First-principles data

r²SCAN predicts that tetragonal intermetallic URhGa5 (P4/mmm, No. 123) (+1.6% uniaxial deformation along [100]) has a density of states within about 0.2 eV of the Fermi energy of 0.475 states/eV per atom, a ΔE vs. the undeformed cell of 2.709 meV/atom and a uniaxial stress σ (positive in tension) of 3.058 GPa. r²SCAN predicts that monoclinic lithium niobium oxide (LiNb3O8) (P2_1/c, No. 14) has an energy separation between the two highest valence bands of 0.00 eV. r2SCAN+U gives AgMgNiF6 (C2/c) (at 300 K) a 50% thermal conductivity accumulation frequency of 63 1/cm and a 90% thermal conductivity accumulation frequency of 169 1/cm. r²SCAN gives the (20-1) surface of MnIr2 (Cm) a specific surface energy of 2.19 J/m². r²SCAN gives tetragonal scandium cobalt rhodium boride (ScCo2RhB) (P4/mmm, No. 123) a ħω_p of 2.17 eV, a vF,rms of 2.69 ×10⁵ m/s, a λ × ρ0 of 29.5 ×10⁻¹⁶ Ω m², a lowest Drude plasma frequency of 1.70 eV, an ωp,max of 2.37 eV and a product of resistivity and electron mean free path along the most favourable axis of 25.5 ×10⁻¹⁶ Ω m². r²SCAN predicts that monoclinic scandium iridium gallium germanide (Sc2Ir2Ga3Ge) (Cm, No. 8) has an ε1 at 633 nm of -2.8 and an imaginary relative permittivity (2nk) at 633 nm of 19. GGA-PBEsol predicts that BaTeF6 (C2) (remark: doubtful) has a theoretical lowest direct bandgap of 4.594 eV. r2SCAN with spin–orbit coupling predicts that tetragonal intermetallic MoFeIr6 (P4/mmm, No. 123) has an orbital magnetic moment of iron with spins along the a axis of 0.079 μ_B and a local orbital moment on Mo for spin quantisation along the c axis of -0.010 μ_B. PBEsol0 gives In3Al2P2As3 (R3m) a volume per atom of 24.4 Å3/atom. vdW-DF-C09 gives tetragonal hafnium tantalum carbide (HfTaC2) (P4/mmm, No. 123) a density of states within about 0.2 eV of the Fermi energy of 0.265 states/eV per atom and a Fermi-surface average of vF of 8.031 10⁵ m/s. r²SCAN predicts that tetragonal intermetallic Ni6ZnIn (P4/mmm, No. 123) has an interband imaginary permittivity ε″ at 0.5 eV of 46, an interband imaginary permittivity ε″ at 0.75 eV of 82, an interband imaginary permittivity ε″ at 1 eV of 58, an interband imaginary permittivity ε″ at 1.25 eV of 40, an interband imaginary permittivity ε″ at 1.5 eV of 29 and an interband imaginary permittivity ε″ at 2 eV of 20. MACE-MPA-0 (machine-learned potential) gives rhombohedral calcium yttrium tin oxide (CaY2SnO6) (R3, No. 146) a wavenumber of the lowest-lying optical phonon at the Brillouin zone centre (negative if imaginary) of 139.6 1/cm. r²SCAN gives an isolated As solute atom in Chevrel-phase SrMo6S8 (remark: it replaces S; with a chemical potential of -1.55 eV for the replaced atom) a heat of solution with respect to the pure elemental solute of -0.02 eV. r2SCAN+rVV10 gives tetragonal cesium silver chloride (Cs2Ag2Cl5) (P4/mmm, No. 123) a shortest Ag–Cl distance of 2.53 angstrom and a shortest Cs–Cl distance of 3.45 angstrom. r²SCAN predicts that orthorhombic strontium ruthenium oxide (SrRuO3) (Cmcm, No. 63) has a total magnetic moment per atom of 0.00 μB per atom. In experiments on SrRuO3 (orthorhombic), the saturation moment per atom is 0.28 μB (low temperature). r²SCAN gives tetragonal intermetallic La3ZrPd12 (P4/mmm, No. 123) a reflectance at 450 nm of 52 %, a reflectance at 550 nm of 56 %, a reflectance at 633 nm of 52 % and a reflectance at 650 nm of 51 %. r2SCAN+rVV10 predicts that Hf4InC2Se (P-6m2) has a density of states within about 0.2 eV of the Fermi energy of 0.165 states/eV per atom. r2SCAN+rVV10 gives monoclinic thallium plutonium selenide (Tl2PuSe3) (P2_1/m, No. 11) a total magnetic moment per atom of 0.00 μB per atom. HSE06, on the structure from r2SCAN, of the electrons alone, at long wavelengths predicts that CsAsP2O7 (C2) has a Δn (HSE06) of 0.131 and a refractive index n (HSE06) of 1.581. r2SCAN with HSE06's shift predicts that amorphous S51Ge49 (remark: a learned potential made the glass; this method failed a lab check: Tauc gap, between like materials) has a theoretical Tauc optical gap of 0.955 eV. PET-OMat-S (machine-learned potential) gives hexagonal rubidium yttrium thallium telluride (RbY2TlTe4) (P-6m2, No. 187) a wavenumber of the lowest-lying optical phonon at the Brillouin zone centre (negative if imaginary) of 27.82 1/cm, a directionally averaged lattice thermal conductivity κL at 300 K of 0.914 W/m-K, a lattice contribution to the thermal conductivity normal to the c axis at 300 K of 1.148 W/m-K, a c-axis κ_lat at 300 K of 0.446 W/m-K and a direction-averaged lattice contribution to the thermal conductivity at 300 K with every element isotopically pure of 0.916 W/m-K. r²SCAN gives tetragonal Ba2CuSi2O7 (P-42_1m, No. 113) a one-dimensional rms displacement of Ba atoms at 298 K of 0.091 angstrom, a one-dimensional rms displacement of Cu atoms at 298 K of 0.088 angstrom, a one-dimensional rms displacement of Si atoms at 298 K of 0.073 angstrom and a one-dimensional rms displacement of O atoms at 298 K of 0.101 angstrom. HSE06 with spin–orbit coupling gives p-type conduction in rhombohedral barium bismuth niobium oxide (Ba2BiNbO6) (R-3, No. 148) a (PF/τ)_max (300 K) of 11 ×10¹⁰ W/(m K² s), a (PF/τ)_max (600 K) of 31 ×10¹⁰ W/(m K² s) and a (PF/τ)_max (900 K) of 55 ×10¹⁰ W/(m K² s). r2SCAN+U+rVV10 shifted to the HSE06 gap gives Ca3MnBr8 (R-3m) a threshold energy for direct absorption of 1 per micrometer of 5.24 eV, a theoretical onset energy in excess of the band gap Eg of 0.48 eV, a threshold energy for direct absorption of 10 per micrometer of 5.96 eV, a direct optical absorption coefficient α at λ = 589 nm of 0.00 per μm and a theoretical maximum power conversion efficiency of a 0.5 μm thick solar cell from direct absorption of 0.0 %. r²SCAN gives KZnBe2F8 (R-3) a Zn magnetic moment of 0.20 μ_B. r2SCAN+U gives orthorhombic TiGeO2 (Pmma, No. 51) an enthalpy of formation of -2.29 eV/atom. r2SCAN+rVV10 gives Pd13Te3 (100)/TiO2 (100) [P4_2/mnm] (remark: this method failed a lab check: work of separation) a work of interfacial separation of 0.90 J/m². r2SCAN+rVV10, against HSE06's band edges gives Mg incorporated on the Er sublattice (MgEr) in orthorhombic rubidium erbium zinc selenide (RbErZnSe3) (Cmcm, No. 63) (remark: 4f levels left out) an acceptor level position above Ev of 0.68 eV and a depth ΔE of the deepest defect level from the closer of Ec and Ev of 0.68 eV. r²SCAN gives orthorhombic intermetallic TaNbGa2 (Pmc2_1, No. 26) a 5d orbital population per Ta atom (occupied states) of 4.0, a mean energy of the filled tantalum 5d states measured from the Fermi level of -2.39 eV, a 4d orbital population per Nb atom (occupied states) of 4.3, a mean energy of the filled niobium 4d states measured from the Fermi level of -2.34 eV, a 4s orbital population per Ga atom (occupied states) of 1.0 and a mean energy of the filled gallium 4s states measured from the Fermi level of -7.68 eV. r²SCAN gives MgSb (P4/nmm) an enthalpy of formation of -0.23 eV/atom. r2SCAN with spin–orbit coupling gives trigonal strontium silver sulfide (SrAg2S2) (P-3m1, No. 164) an undoped Seebeck coefficient at 900 K in the density-of-states scattering model of -678 uV/K. PET-MAD-S 1.6 (machine-learned potential) gives Hf3CdC2 (P63/mmc) a Hill-averaged shear modulus GH of 76.66 GPa, a Hill Young's modulus EH of 194.7 GPa, a c11 of 288.5 GPa, a c12 of 74.41 GPa, a c13 of 73.69 GPa and a c33 of 250.4 GPa.